Calculated properties

r2SCAN predicts that the Sr-Pt-Au-Sn compound Sr2PtAu3Sn4 (space group P-4m2, no. 115) has an optical reflectivity R at 450 nm of 45 %, an optical reflectivity R at 550 nm of 57 %, an optical reflectivity R at 633 nm of 59 % and an optical reflectivity R at 650 nm of 59 %.
r2SCAN gives the lanthanum nickel palladium germanide La2Ni4PdGe3 (space group P-4m2, no. 115) an optical reflectivity R at 450 nm of 42 %, an optical reflectivity R at 550 nm of 53 %, an optical reflectivity R at 633 nm of 57 % and an optical reflectivity R at 650 nm of 57 %.
r2SCAN predicts that ScCoAl2 (space group Cmcm) has an optical reflectivity R at 450 nm of 56 %, an optical reflectivity R at 550 nm of 54 %, an optical reflectivity R at 633 nm of 53 % and an optical reflectivity R at 650 nm of 53 %.
r2SCAN gives the Ca-Ir-Al compound CaIr2Al5 (space group Immm, no. 71) an optical reflectivity R at 450 nm of 48 %, an optical reflectivity R at 550 nm of 50 %, an optical reflectivity R at 633 nm of 57 % and an optical reflectivity R at 650 nm of 59 %.
r2SCAN+rVV10 predicts that the Sr-Pd-Bi compound SrPd3Bi3 (space group P6_3/m, no. 176) has an optical reflectivity R at 450 nm of 46 %, an optical reflectivity R at 550 nm of 51 %, an optical reflectivity R at 633 nm of 54 % and an optical reflectivity R at 650 nm of 54 %.
r2SCAN gives the hafnium zirconium niobium nitride Hf3Zr2NbN6 (space group C2/m, no. 12) an optical reflectivity R at 450 nm of 73 %, an optical reflectivity R at 550 nm of 82 %, an optical reflectivity R at 633 nm of 85 % and an optical reflectivity R at 650 nm of 85 %.
r2SCAN gives ScNb2Si2 (space group P4/mbm) an optical reflectivity R at 450 nm of 50 %, an optical reflectivity R at 550 nm of 52 %, an optical reflectivity R at 633 nm of 52 % and an optical reflectivity R at 650 nm of 52 %.
r2SCAN gives the Ba-Ca-Ag compound Ba2CaAg6 (space group P6/mmm, no. 191) an optical reflectivity R at 450 nm of 56 %, an optical reflectivity R at 550 nm of 61 %, an optical reflectivity R at 633 nm of 61 % and an optical reflectivity R at 650 nm of 60 %.